Computed values

HSE run on orthorhombic Ga3Na2Sb3 (No. 62) finished: calculated minimum direct band gap = 0.88 eV, calculated band gap in the presence of spin-orbit coupling = 0.77 eV, calculated direct gap E_g,dir with spin-orbit coupling included = 0.80 eV
HSE run on ternary skutterudite Ge3Ir2Se3 finished: calculated minimum direct band gap = 1.40 eV, calculated band gap in the presence of spin-orbit coupling = 1.41 eV, calculated direct gap E_g,dir with spin-orbit coupling included = 1.41 eV
HSE run on monoclinic Hg3O7S2 (No. 15) finished: calculated minimum direct band gap = 3.03 eV, calculated band gap in the presence of spin-orbit coupling = 3.08 eV
r2SCAN+U run on orthorhombic Na2O9P2SrV (No. 62) finished: calculated minimum direct band gap = 2.40 eV
HSE run on monoclinic C2KO6Pr (No. 15) (remark: 4f levels left out) finished: calculated minimum direct band gap = 6.02 eV
HSE run on orthorhombic BaCuLaSe3 (No. 62) finished: calculated minimum direct band gap = 1.98 eV
HSE run on Ca3Pb4Se7 (R3) finished: calculated minimum direct band gap = 2.17 eV
HSE run on monoclinic InTe2 (No. 12) finished: calculated minimum direct band gap = 0.09 eV, calculated band gap in the presence of spin-orbit coupling = 0.11 eV, calculated direct gap E_g,dir with spin-orbit coupling included = 0.11 eV